- (110)-oriented Al1 Fe1 O5 Ti1 surface (space group Cmc21): r2SCAN+U adsorption energy of H on an anion -0.94 eV
- Ac1 La2 Te6 Tl3 (space group C2/m): r2SCAN+rVV10 shifted to the HSE06 gap refractive index at 589 nm (perpendicular to the ab plane) 3.15, refractive index at 589 nm (along a) 3.17, refractive index at 589 nm (along b) 3.17
- ordered Mg0.75Zn0.25O (space group R-3m), uniaxial strain ε = -1.5% along [0001]: PET-OMat-S (machine-learned potential) energy relative to the unstrained cell 2.037 meV/atom, uniaxial stress, positive in tension -4.398 GPa
- Ce1 O4 Sn1 (space group R-3m), 2:2 superlattice: HSE06 bulk modulus 213 GPa
- Cs2 S2 Se1 Sn2 (space group C2/m): r2SCAN+rVV10 calculated least direct gap with spin-orbit coupling 0.85 eV
- Ca3 N6 Np1 Y2 (space group C2/m): HSE06 calculated band gap 2.80 eV
- Hg2PbBi5 (space group Cm), +2.4% biaxial strain in the (010) plane: r2SCAN density of states within about 0.2 eV of the Fermi level 0.459 states/eV per atom
- monoclinic lanthanum oxyorthosilicate, La vacancy hopping, ion charge: 3, path: the easiest: r2SCAN on a learned potential's paths migration barrier 2.20 eV
- iridium pentafluoride (IrF5) (space group C2/c): r2SCAN+rVV10 net moment 0.00 μB per atom
- Al3 As1 In4 P6 (space group R3m), neutral In vacancy (VIn) (site 2 of 4), simulation box of 42 atoms: r2SCAN+D3(BJ)-ATM calculated gap between filled and empty levels 0.000 eV
- Al1 Ge1 V6 (space group Amm2): PBEsol resistivity at 300 K 79.2 μΩ cm
- CaRh3Ga2 (space group P6/mmm): PBEsol resistivity from phonons at 300 K (in the basal plane) 75.35 μΩ cm, resistivity from phonons at 300 K (along c) 8.569 μΩ cm, electron-phonon coupling constant λ 0.985, electrons' mean free path at 300 K 7.027 nm
- Ag2 Ge1 K2 Se4 (space group Fddd): r2SCAN+rVV10 electron mass (along c) 0.19 m_e, electron mass (along b) 0.23 m_e, electron mass (along a) 0.32 m_e
- gold monosulfide (AuS) (space group C2/m), electrons as charge carriers: HSE06+SOC Seebeck coefficient at 900 K (doping 1e+18 per cm³) -575 μV/K, Seebeck coefficient at 900 K (doping 1e+19 per cm³) -425 μV/K, Seebeck coefficient at 900 K (doping 1e+20 per cm³) -232 μV/K, Seebeck coefficient at 900 K (doping 1e+21 per cm³) -79 μV/K
- olivine-type Ca2GeS4, electrons as charge carriers: HSE06+SOC Seebeck coefficient at 300 K (doping 1e+18 per cm³) -572 μV/K, Seebeck coefficient at 300 K (doping 1e+19 per cm³) -375 μV/K, Seebeck coefficient at 300 K (doping 1e+20 per cm³) -184 μV/K, Seebeck coefficient at 300 K (doping 1e+21 per cm³) -44 μV/K
- wurtzite BeO (space group P63mc), +1.8% shear strain between [11-20] and [0001]: PBEsol energy relative to the unstrained cell 0.957 meV/atom, shear stress 2.463 GPa